Compound & Space group & System & Theory & Remark & Result & experimental value \\
\hline
MnPSe$_{4}$ & C2/m, #12 & 600 K & r2SCAN+rVV10 & metallic, and in good metals electrons carry most of the heat; the lattice part leaves out scattering by electrons, so may be too high & lattice thermal conductivity (κ$_{l}$) along [100] 0.88 W/m·K; LTC along the b-axis 5.7 W/m·K; phonon thermal conductivity parallel to c 7.1 W/m·K & - \\
L12 CrNi3 & Pm-3m & -1% uniaxial strain along [001] & MEAM (force field) & without LO-TO splitting & highest Γ-point phonon frequency 280 cm⁻¹ & - \\
CsCmNb$_{2}$O$_{7}$ & Pmc2$_{1}$, #26 & - & DFT-HSE06 & - & theoretical smallest direct band-gap energy E$_{g}$,dir 3.67 eV; theoretical fundamental gap including spin–orbit effects 3.20 eV & - \\
γ′-tetracobalt nitride & - & uniaxial [111] strain of -1% & DFT-PBEsol & - & magnetic moment per atom 1.23 μB per atom & - \\
Zn$_{5}$Se$_{4}$Te & I$\bar{4}$m2, #119 & (100) in-plane biaxial strain of +2%, no out-of-plane cell relaxation & PET-OMAD-S+D3(BJ) (machine-learned potential) & - & energy relative to the unstrained structure 8.162 meV per atom; mean in-plane stress σ$_{∥}$ (positive = tensile) 2.756 GPa & - \\
Nb$_{5}$S$_{2}$ & I4/mmm, #139 & - & r2SCAN+D4 & - & modulus of rigidity 35 GPa; modulus of elasticity in tension 93 GPa & - \\
Ba$_{12}$Cl$_{5}$F$_{19}$ & P$\bar{6}$2m, #189 & - & DFT-r2SCAN & - & ω$_{LO}$,max 350 cm⁻¹ & - \\
Y$_{3}$Se$_{2}$S$_{2}$ & C2/m, #12 & - & r2SCAN+rVV10 & - & V$_{zz}$ at the Se nucleus -2.04 ×10²¹ V/m²; η$_{Q}$(Se) 0.34; V$_{zz}$ at the S nucleus -0.23 ×10²¹ V/m²; η$_{Q}$(S) 0.71; magnitude of the S quadrupole coupling constant 0.382 MHz; max. NQR freq. (S) 0.206 MHz & - \\
C11b tungsten disilicide & - & - & rVV10 & - & formation energy from the elements -0.19 eV/atom & formation enthalpy = -91.8 kJ/mol \\
Cu3Au-type NbIr$_{3}$ & - & +3% [110] uniaxial strain, lateral dimensions fixed & DFT-r2SCAN & - & minimum optical phonon frequency ω$_{min}$ at the Γ point (imaginary modes negative) 109.5 cm⁻¹ & - \\
ScNiIrGa & I$\bar{4}$m2, #119 & - & DFT-r2SCAN & - & CIE 1976 lightness 75; redness (a*) 4; CIE 1976 b* coordinate 4; chroma C* 6 & - \\
ZrCo2P2 & P-3m1 & - & vdW-DF3-opt2 & - & minimum optical phonon frequency ω$_{min}$ at the Γ point (imaginary modes negative) 171.4 cm⁻¹ & - \\
GeBi2SeTe3 & R3m & +1.2% biaxial strain in the (11-20) plane & HISS & - & theoretical smallest valence-to-conduction band gap at the same k-point 0.367 eV & - \\
MgZn(SO4)2 & P21/c & - & DFT-r2SCAN & has imaginary modes & softest phonon mode frequency (negative if unstable) -45 cm⁻¹; maximum phonon frequency 1274 cm⁻¹; highest long-wavelength LO phonon frequency ω$_{LO}$ 1274 cm⁻¹ & - \\
Bi$_{2}$MnF$_{12}$ & P1, #1 & - & r2SCAN+U & - & E_above_hull 28 meV per atom; volumetric mass density 5.79 g/cm³; energy of formation including the spin-orbit interaction -2.193 eV/atom & - \\
C$_{8}$H$_{9}$ClN$_{4}$O & P$\bar{1}$, #2 & - & r2SCAN+rVV10 & - & C 2p orbital occupancy per atom 2.5; mean energy of the filled carbon 2p states measured from the valence band edge -5.13 eV; H 1s orbital occupancy per atom 0.6; mean energy of the filled hydrogen 1s states measured from the valence band edge -6.93 eV; O 2p orbital occupancy per atom 4.2; mean energy of the filled oxygen 2p states measured from the valence band edge -6.00 eV & - \\
ZrSe & P$\bar{6}$m2, #187 & lattice fixed to that of ZrTe & DFT-PBEsol & without LO-TO splitting & highest Γ-point phonon frequency 175 cm⁻¹ & - \\
CaNiCN & P4/nmm & - & DFT-r2SCAN & - & imaginary dielectric function ε$_{2}$ (interband only) at 3 eV 9.1; imaginary dielectric function ε$_{2}$ (interband only) at 5 eV 3.6 & - \\
P4$_{2}$/mnm MgF$_{2}$ (101)/Pnma LaGaO$_{3}$ (110), lattice match 3 & - & - & r2SCAN+rVV10 & - & ideal work of separation (W$_{sep}$) 1.25 J/m^2; minimum distance across the interface d$_{min}$ 1.98 Å; interface dipole potential 1.24 eV & - \\
NiAs-type platinum monobismuthide & - & - & G0W0 from r2SCAN & - & inelastic lifetime τ of 2 eV electrons in the G0W0 approximation 9.9 fs; mean free path for inelastic scattering of 2 eV electrons at the G0W0 level 11.7 nm; mean free path for inelastic scattering of 5 eV electrons at the G0W0 level 1.9 nm; quasihole lifetime at 2 eV from one-shot GW 10.7 fs; hot-hole inelastic mean free path λ$_{h}$ at 2 eV from one-shot GW 4.2 nm & - \\
Pd2BeSi & P21 & - & DFT-r2SCAN & - & volumetric mass density 8.21 g/cm³; decomposition energy (negative if stable) 13 meV per atom; E$_{coh}$ per atom 4.71 eV/atom; electronic density of states at the Fermi level N(E$_{F}$) 0.21 per eV per atom & - \\
I-42d MgGeP2(110) on I-42d MgGeAs2(110) & - & - & r2SCAN+rVV10 with dielectric-dependent hybrid r2SCAN band edges & not checked against measurements & valence-band edge of MgGeP$_{2}$ above that of MgGeAs$_{2}$ -0.53 eV; conduction-band edge of MgGeP$_{2}$ above that of MgGeAs$_{2}$ 0.05 eV & - \\
Ba$_{2}$Nb$_{5}$O$_{9}$ & P4/mmm, #123 & point defect Au$_{Nb}$ (5-fold site), 1 of 10 replaced & r2SCAN+SOC & doubtful: it includes the strain energy of another functional's geometry & substitutional energy 4.35 eV & - \\
nickel carbodiimide & Cmcm, #63 & neutral point defect C$_{N}$, 32-atom simulation cell & DFT-PBEsol & - & average outward breathing displacement of the defect's nearest neighbours 0.020 Å; maximum host-atom displacement 0.055 Å & - \\
Rb$_{6}$Si$_{2}$O$_{7}$ & P2$_{1}$/c, #14 & - & DFT-r2SCAN & - & 1D u$_{rms}$(Rb) at 0 K 0.050 Å; 1D u$_{rms}$(Si) at 0 K 0.045 Å; 1D u$_{rms}$(O) at 0 K 0.068 Å & - \\
Zr4WC5 & R-3m & - & DFT-r2SCAN & - & elastic stiffness C11 494 GPa; elastic stiffness C12 126 GPa; elastic stiffness C13 149 GPa; elastic stiffness C33 488 GPa; elastic stiffness C44 198 GPa; elastic stiffness C14 15.0 GPa & - \\
TaMo$_{2}$O$_{6}$ & P4$_{2}$nm, #102 & - & r2SCAN+U & - & mean Bader charge on tantalum atoms 3.04 e; mean Bader charge on molybdenum atoms 2.22 e; mean Bader charge on oxygen atoms -1.25 e & - \\
La4Br5Cl & C2/m & - & r2SCAN+rVV10 & - & orbital-resolved DOS at E$_{F}$ for La 5d (eV⁻¹ per La atom) 0.55; orbital-resolved DOS at E$_{F}$ for La 4f (eV⁻¹ per La atom) 0.15; orbital-resolved DOS at E$_{F}$ for Br 4p (eV⁻¹ per Br atom) 0.028; orbital-resolved DOS at E$_{F}$ for Cl 3p (eV⁻¹ per Cl atom) 0.067 & - \\
a-Ta$_{0.27}$Te$_{0.73}$O$_{2.135}$ & - & - & r2SCAN+rVV10 & a learned potential made the glass & specific mass 6.10 g/cm³ & - \\
LaIr$_{4}$Sn$_{6}$ & I$\bar{4}$2m, #121 & - & DFT-r2SCAN & - & real permittivity ε′ at 633 nm 17; imaginary part of the dielectric constant at a wavelength of 633 nm 12 & - \\
C14H10N2NiO4S4 & P-1 & - & r2SCAN+rVV10 & - & modulus of rigidity 10.8 GPa; modulus of elasticity in tension 28.2 GPa; Poisson's ratio 0.31; volumetric mass density 1.98 g/cm³; bulk modulus 16.6 GPa; elastic anisotropy (universal index) 15 & - \\
Ti8ON7 & Fm-3m & (311) surface, ending in 2 Ti (out of 3 Ti) over 4 N & DFT-r2SCAN & - & work function 2.87 eV & - \\